According to TASK, the yttrium scandium indium nitride YSc$_2$InN$_4$ (space group P2/m) has a computed bandgap energy of 1.70 eV.
At the v2-sregTM level, the Nb-Ni compound NbNi$_3$ (space group Pmmn) (under uniaxial strain of +2% in the [010] direction) shows a computed bandgap energy of 0.00 eV.